Calculated properties

compound; symmetry; system; functional; computed Eg [eV]
Au2NSr4; I4/mmm; (100) face, film thickness 5.1 Å; HSE06; 0.00